First-principles data

| crystal | symmetry | method | remark | result |
|---|---|---|---|---|
| monoclinic CdSbI | P21/m, No. 11 | PET-OMAD-S+D3(BJ) (machine-learned potential) | doubtful | volume of the unit cell (Z = 2) 211.1 Å³ |
| rock-salt BaS | Fm-3m | r2SCAN | - | volume of the unit cell 264.8 Å³; number of atoms in the cell 8 |
| tetragonal LaGa6 | P4/nbm, No. 125 | PBEsol | - | unit cell volume (14 atoms) 274.1 Å³; volume per atom 19.58 Å³ |
| hexagonal Pr3Co7B2 | P63/mmc, No. 194 | PBE | - | cell volume V 332.9 Å³; number of atoms in the cell 24 |
| cubic CrPt6Cu | Fm-3m, No. 225 | r2SCAN | - | unit cell volume 468.8 Å³; number of formula units Z 4; volume per atom 14.65 Å³ |
| hexagonal NaVSb2 | P-6m2, No. 187 | r2SCAN+rVV10 | - | volume of the unit cell 285.7 Å³; number of atoms in the cell 12; volume per atom 23.81 Å³ |
| rhombohedral BiAs | R3m, No. 160 | rSCAN | - | unit-cell volume (hexagonal axes, Z = 3) 172.2 Å³ |
| rhombohedral EuCa6 | R-3, No. 148 | PET-OMat-S (machine-learned potential) | - | unit cell volume (hexagonal axes) 882.6 Å³; number of formula units Z 3; volume per atom 42.03 Å³ |